Calculated properties

Q: What does DFT (PBEsol) give for Hf2Ti3N5 (space group I4/mmm)?
A: The unit cell volume (20 atoms) is 204.8 Å³.

Task: estimate the r2SCAN+rVV10 result for Ga2GeSe6 (space group C2/c).
Answer: unit cell volume 1014 Å³ and number of formula units Z 4

Q: What does DFT (PBEsol) give for AgIn (space group P-6m2)?
A: The unit cell volume (Z = 1) is 39.85 Å³ and the volume per atom is 19.93 Å³.

Q: What does DFT (PBEsol) give for LiFeSn2O6 (space group R3)?
A: The unit cell volume (hexagonal axes, 30 atoms) is 332.7 Å³.